Simulation summary

With HSE06, we obtain for BiAuBr$_6$ in #2 a theoretical E$_{gap}$ of 2.1 eV. With HSE06, we obtain for V$_2$S$_3$ in #11 a theoretical E$_{gap}$ of 1.1 eV. Calculations on SrAl$_2$TiO$_6$ in #15 with HSE06 yield a theoretical E$_{gap}$ of 5.8 eV. With HSE06, we obtain for Cu$_2$SiTe$_3$ in #9 a theoretical E$_{gap}$ of 0.9 eV. Calculations on Ga$_5$Sn in #71 with r2SCAN yield a theoretical E$_{gap}$ of 0.0 eV. Calculations on RbSc$_5$Se$_8$ in #12 with HSE06 yield a theoretical E$_{gap}$ of 2.0 eV. Calculations on CaPa(PO$_4$)$_2$ in #2 with HSE06 yield a theoretical E$_{gap}$ of 3.1 eV. When Mg0.5Zn0.5O (alloy) is measured, the band gap is 4.5 eV (film, metastable solid solution). With DSH, we obtain for MgZnO$_2$ in #141 a theoretical E$_{gap}$ of 4.9 eV.